Calculated properties

compound, symmetry, theory, result
AgIn₃, "P4/mmm, no. 123", HSEsol+SOC, unit-cell volume 89.31 Å³; number of formula units Z 1
Ba₂SiO₄, "I4/mmm, no. 139", DFT-r2SCAN, unit cell volume (Z = 2) 195.8 Å³
Tl₂PtS₂, "Cmce, no. 64", r2SCAN+rVV10, unit cell volume 465.8 Å³; number of atoms in the cell 20
Pa₃Al, "I4/mmm, no. 139", r2SCAN+rVV10, volume of the conventional unit cell 179.4 Å³; number of atoms in the cell 8
HgZnSeTe, R3m, DFT-r2SCAN, unit-cell volume (hexagonal axes) 347.0 Å³; number of atoms in the cell 12; volume per atom 28.92 Å³
NbSeCl, "R3m, no. 160", DFT-PBE, cell volume V (hexagonal axes) 216.9 Å³; number of formula units Z 3
Gd₃Si₂H₄, "Cmmm, no. 65", DFT-r2SCAN, conventional cell volume 260.8 Å³; number of formula units Z 2
TaWIr3Co3, Amm2, DFT-HSE06, unit cell volume (16 atoms) 217.8 Å³
SrYCuSe₃, "Cmcm, no. 63", PET-MAD-S 1.6 (machine-learned potential), unit cell volume 590.1 Å³; number of atoms in the cell 24; volume per atom 24.59 Å³
Ge₅Sn₃, "P3m1, no. 156", DFT-PBE, conventional cell volume 227.4 Å³; number of formula units Z 1; volume per atom 28.42 Å³
VCr₂, "P2₁/m, no. 11", DFT-PBEsol, unit cell volume (6 atoms) 69.86 Å³
LaAg, "Pm3̄m, no. 221", DFT-PBE, volume of the conventional unit cell (Z = 1) 56.30 Å³